DFT results

| Formula | Space group | Functional | Remark | Result |
|---|---|---|---|---|
| HfW2O6 | P21/c | r2SCAN meta-GGA | - | unit cell volume 830.9 Å³; number of atoms in the cell 72; volume per atom 11.54 Å³ |
| rhombohedral BrCa2P | R-3m | GGA-PBEsol | - | unit cell volume (hexagonal axes) 314.6 Å³; number of formula units Z 3; volume per atom 26.22 Å³ |
| tetragonal Si4TaZr5 | P4/m | r2SCAN meta-GGA | - | unit cell volume (10 atoms) 181.7 Å³ |
| hexagonal MoNi2 | P6/mmm | AM05 | - | unit cell volume (3 atoms) 35.33 Å³ |
| orthorhombic CoNiSn2 | Pmm2 | GGA-PBEsol | - | unit cell volume 63.87 Å³; number of atoms in the cell 4; volume per atom 15.97 Å³ |
| monoclinic Cd3MgSSeTe2 | Cm | GGA-PBEsol | - | unit cell volume 472.9 Å³; number of atoms in the cell 16; volume per atom 29.55 Å³ |
| Al2Rh | C2/m | r2SCAN+SOC | - | unit cell volume (Z = 4) 172.4 Å³ |
| rhombohedral Hf3N2 | R-3c | GGA-PBEsol | - | unit cell volume (hexagonal axes) 405.1 Å³; number of formula units Z 6 |
| monoclinic FeIrO6Zn2 | P21/c | r2SCAN+U | - | unit cell volume 202.4 Å³; number of atoms in the cell 20 |
| Au2Sn3Pb | Pn-3m | r2SCAN meta-GGA | - | unit cell volume (Z = 2) 312.2 Å³ |
| tetragonal Ag2BiPd5 | I4/mmm | r2SCAN meta-GGA | - | unit cell volume (Z = 2) 265.1 Å³ |
| cubic Ag2O4W | - | BEEF-vdW | - | unit cell volume 880.3 Å³; number of formula units Z 8 |
| hexagonal I3Mo | P63/mcm | r2SCAN+U+rVV10 | - | unit cell volume 300.2 Å³; number of formula units Z 2; volume per atom 37.53 Å³ |
| CoCu3Al4 | P4/mmm | r2SCAN meta-GGA | - | unit cell volume 99.76 Å³; number of formula units Z 1 |
| orthorhombic BeN2Si | P212121 | r2SCAN meta-GGA | - | unit cell volume 138.4 Å³; number of atoms in the cell 16 |
| AgCrTe2 | R3m | r2SCAN meta-GGA | - | unit cell volume (hexagonal axes) 316.1 Å³; number of formula units Z 3 |
| triclinic Au2CrPd4 | P1 | r2SCAN meta-GGA | - | unit cell volume 218.5 Å³; number of formula units Z 2 |
| orthorhombic Al3PS3 | Pmm2 | HSE06 hybrid DFT | - | unit cell volume 151.4 Å³; number of atoms in the cell 7; volume per atom 21.63 Å³ |
| monoclinic I2NbO | C2 | r2SCAN+rVV10 | - | unit cell volume 434.1 Å³; number of atoms in the cell 16 |
| tetragonal AlInScY | P4mm | r2SCAN meta-GGA | - | unit cell volume (4 atoms) 91.28 Å³ |
| Co5Pd | P-3m1 | MACE-MPA-0 (machine-learned potential) | - | unit cell volume (Z = 1) 70.98 Å³ |
| Ga2AlSb3 | I-4m2 | DFT-LDA | - | unit cell volume 340.5 Å³; number of formula units Z 2 |
| RaAuSeF | P4/nmm | PET-MAD-S 1.6 (machine-learned potential) | - | unit cell volume 194.1 Å³; number of atoms in the cell 8 |
| Sn2Ge2Se3Te | P4/mmm | SevenNet-0 (machine-learned potential) | - | unit cell volume 211.9 Å³; number of formula units Z 1 |
| orthorhombic BeCl4Na2 | Pnma | r2SCAN0 | - | unit cell volume (28 atoms) 647.9 Å³ |
| tetragonal Lu2O5SrZn | I4/mcm | r2SCAN meta-GGA | - | unit cell volume (36 atoms) 450.4 Å³; volume per atom 12.51 Å³ |
| orthorhombic Si8Ti3Zr | Pmm2 | RPBE | - | unit cell volume 183.3 Å³; number of atoms in the cell 12 |
| tetragonal AgPd3Zr2 | P4mm | LAK | - | unit cell volume (Z = 1) 112.4 Å³ |
| tetragonal Al3Co2Mn | P4/mmm | r2SCAN meta-GGA | doubtful | unit cell volume 72.21 Å³; number of atoms in the cell 6 |
| cubic HfO6Pb2Ti | Fm-3m | MACE-MPA-0 (machine-learned potential) | - | unit cell volume 536.8 Å³; number of formula units Z 4; volume per atom 13.42 Å³ |
| monoclinic CaCuTe3Y | P21/m | HSE06 hybrid DFT | - | unit cell volume 354.8 Å³; number of atoms in the cell 12 |
| trigonal CaLa2Sc | P-3m1 | PET-OMAD-S (machine-learned potential) | - | unit cell volume (Z = 1) 132.2 Å³ |